When KAgAuBr6 [P1] is calculated with r2SCAN+rVV10, the magnetic moment per formula unit is 1.00 μB.